Computed values

We ran r²SCAN on CuLaTi glass (atomic ratio Cu:La:Ti = 64:23:13) (remark: a learned potential made the glass; this method failed its lab check) and found that its κ_total at room temperature is 5.02 W m-1 K-1, its k_e (T = 300 K) is 4.62 W m-1 K-1 and its lattice thermal conductivity κ_L at room temperature is 0.41 W m-1 K-1.